Simulation summary

Q: What does DFT (r2SCAN) give for omeiite (As$_{2}$Os)?
A: The cell volume (6 atoms) is 102.4 Å³.

Q: What does DFT (PBEsol) give for the Hf-Ti-In compound HfTi$_{2}$In (space group P4/mmm)?
A: The cell volume (Z = 1) is 74.05 Å³.

Q: What does DFT (r2SCAN) give for rutile GeO2 (space group P42/mnm)?
A: The cell volume (Z = 2) is 55.91 Å³.

Q: What does PET-MAD-S 1.6 (machine-learned potential) give for GeSiTiZr (space group P2$_{1}$/m)?
A: The cell volume is 135.3 Å³ and the number of formula units Z is 2.

Task: estimate the MACE-MPA-0 (machine-learned potential) result for tungsten aluminum sulfide (WAlS$_{4}$) (space group Cmmm).
Answer: cell volume 230.5 Å³ and number of atoms in the cell 12

Task: estimate the DFT (r2SCAN) result for beryllium zinc cadmium selenide (Be$_{4}$ZnCdSe$_{6}$) (space group P1).
Answer: cell volume 236.2 Å³ and number of formula units Z 1

Q: What does revTPSS give for titanium nitride (Ti$_{6}$N) (space group Cmmm)?
A: The cell volume is 208.8 Å³, the number of atoms in the cell is 14 and the volume per atom is 14.91 Å³.

Q: What does DFT (r2SCAN) give for the Cs-Co-Ni compound CsCo$_{43}$Ni$_{2}$ (space group P$\bar{3}$1m)?
A: The cell volume (46 atoms) is 555.7 Å³.

Q: What does rVV10 give for HfSeTaTe$_{3}$ (space group P1)?
A: The cell volume is 170.2 Å³ and the number of formula units Z is 1.

Q: What does DFT (r2SCAN) give for the Lu-Ni-Ga compound LuNiGa (space group Imm2)?
A: The cell volume (12 atoms) is 204.5 Å³.

Task: estimate the DFT (r2SCAN) result for C$_{5}$MnN$_{2}$Si$_{6}$ (space group Cmc2$_{1}$).
Answer: cell volume (56 atoms) 584.1 Å³ and volume per atom 10.43 Å³

Q: What does PET-MAD-S 1.6 (machine-learned potential) give for WCr10 (space group C2/m)?
A: The cell volume is 263.0 Å³, the number of atoms in the cell is 22 and the volume per atom is 11.96 Å³.